First-principles data

La4Ag2InGa [R-3m] by DFT-r2SCAN → E_hull 15 meV/atom, E_coh 3.80 eV/atom, density of states at the Fermi level 0.79 per eV per atom, bare Sommerfeld coefficient 14.96 mJ/(mol K²), ρ 6.94 g cm⁻³
SrAuSi2 [P21/m] by DFT-r2SCAN → E_hull 87 meV/atom, E_coh 4.12 eV/atom, density of states at the Fermi level 0.23 per eV per atom, bare Sommerfeld coefficient 2.16 mJ/(mol K²), ρ 6.73 g cm⁻³, heat of formation with spin-orbit effects included -0.496 eV/atom
Ba3Zn2Al2 [Pbcm] by DFT-r2SCAN → E_hull 79 meV/atom, E_coh 2.49 eV/atom, density of states at the Fermi level 0.67 per eV per atom, bare Sommerfeld coefficient 10.99 mJ/(mol K²), ρ 4.54 g cm⁻³
NbRu5 [Cmmm] by DFT-r2SCAN → E_hull 76 meV/atom, E_coh 6.37 eV/atom, density of states at the Fermi level 0.96 per eV per atom, bare Sommerfeld coefficient 13.50 mJ/(mol K²), ρ 11.6 g cm⁻³
Ta32N3 [P2/m] by DFT-r2SCAN → E_hull 17 meV/atom, E_coh 7.94 eV/atom, density of states at the Fermi level 0.86 per eV per atom, bare Sommerfeld coefficient 71.4 mJ/(mol K²), ρ 16.31 g cm⁻³, heat of formation with spin-orbit effects included -0.260 eV/atom
BaCu2AlS4 [I222] by DFT-r2SCAN → E_hull 78 meV/atom, E_coh 4.27 eV/atom, density of states at the Fermi level 0.11 per eV per atom, bare Sommerfeld coefficient 2.00 mJ/(mol K²), ρ 3.92 g cm⁻³
Ag4ZnIn [P4/mmm] by DFT-r2SCAN → E_hull 39 meV/atom, E_coh 2.57 eV/atom, density of states at the Fermi level 0.25 per eV per atom, bare Sommerfeld coefficient 3.60 mJ/(mol K²), ρ 9.63 g cm⁻³
ZrPt6Al [P4/mmm] by DFT-r2SCAN → E_hull 1 meV/atom, E_coh 6.35 eV/atom, density of states at the Fermi level 0.48 per eV per atom, bare Sommerfeld coefficient 9.04 mJ/(mol K²), ρ 17.25 g cm⁻³, heat of formation with spin-orbit effects included -0.898 eV/atom
Sr2YGeS5 [Cmc21] by DFT-r2SCAN → E_hull 64 meV/atom, E_coh 4.78 eV/atom, density of states at the Fermi level 0.04 per eV per atom, bare Sommerfeld coefficient 0.81 mJ/(mol K²), ρ 3.74 g cm⁻³
Ti2Si [P-62m] by DFT-r2SCAN → E_hull 1 meV/atom, E_coh 5.39 eV/atom, density of states at the Fermi level 0.47 per eV per atom, bare Sommerfeld coefficient 3.33 mJ/(mol K²), ρ 4.38 g cm⁻³
VPd5Pt6 [Immm] by DFT-r2SCAN → E_hull 7 meV/atom, E_coh 5.15 eV/atom, density of states at the Fermi level 1.22 per eV per atom, bare Sommerfeld coefficient 34.4 mJ/(mol K²), ρ 16.33 g cm⁻³, heat of formation with spin-orbit effects included -0.210 eV/atom
Li4TlInBi2 [P4/mmm] by DFT-r2SCAN → E_hull 30 meV/atom, E_coh 2.33 eV/atom, density of states at the Fermi level 0.03 per eV per atom, bare Sommerfeld coefficient 0.48 mJ/(mol K²), ρ 7.06 g cm⁻³, heat of formation with spin-orbit effects included -0.392 eV/atom